Simulation summary

[r²SCAN] GdCuOSe (space group P4/nmm): mean phonon frequency (Gd) = 129 cm-1, mean phonon frequency (Cu) = 91 cm-1, mean phonon frequency (O) = 421 cm-1, mean phonon frequency (Se) = 139 cm-1
[r2SCAN+SOC] ordered Ge₀.₄₃₇₅Si₀.₅₆₂₅ (space group Pm, no. 6), electrons (remark: The undoped crystal's own electrons and holes change the coefficient by 10 μV/K or more up to 10¹⁸ per cm³ at 600 K and up to 10¹⁹ at 900 K, and the second set's often at heavier doping and lower temperature too. Those values hang on the gap, and on giving electrons and holes the same relaxation time. r2SCAN usually makes a gap too narrow. HSE06 gives these bands a gap of 0.95 eV): highest power factor over relaxation time (300 K) = 13 ×10¹⁰ W/(m K² s), highest power factor over relaxation time (600 K) = 37 ×10¹⁰ W/(m K² s), highest power factor over relaxation time (900 K) = 67 ×10¹⁰ W/(m K² s)